Calculated properties

ordered CdI₀.₅Br₁.₅ (#12) | r2SCAN+rVV10 | layer ionisation energy: 6.81 eV | layer electron affinity: 3.46 eV | layer thickness between outermost nuclei: 3.84 Å | layer spacing in the crystal: 6.50 Å | shortest contact between layers: 3.98 Å
Gd₂PbAt₂ (#164) | r2SCAN+rVV10 | layer ionisation energy: 4.17 eV | layer electron affinity: 3.84 eV | layer thickness between outermost nuclei: 7.51 Å | layer strain when freed: 0.0 % | layer spacing in the crystal: 10.98 Å | shortest contact between layers: 4.33 Å